DFT results

[DFT-HSE06] 4H-SiC in #186, O-Al pair (Oᵢ–Al_Si): metastable trap level E_t − E_v (-2/-3) = 2.17 eV, metastable trap depth E_c − E_t (-2/-3) = 0.97 eV
[DFT-r2SCAN] GaN, F-Sc pair (Fᵢ–Sc_Ga) (remark: Sc_Ga–F_i(+1) can rearrange into a lower defect; Sc_Ga–F_i can rearrange into a lower defect; the host may rearrange around Sc_Ga–F_i(+1)): metastable trap level E_t − E_v (+1/0) = -0.07 eV
[DFT-HSE06] β-Si3N4 in P63/m, C on Si's site next to Mg on Si's site (remark: some electrons of C_Si–Mg_Si(-4) may be the host's own; C_Si–Mg_Si(-4) may not be converged): metastable trap level E_t − E_v (-3/-4) = 4.98 eV, metastable trap depth E_c − E_t (-3/-4) = 0.80 eV
[DFT-r2SCAN] Si₂N₂O in #36, P-P pair (PSi–PSi): metastable trap level E_t − E_v (+2/+1) = 3.26 eV, metastable trap level E_t − E_v (+1/0) = 1.95 eV, metastable trap level E_t − E_v (0/-1) = 4.98 eV, metastable trap level E_t − E_v (-1/-2) = 4.56 eV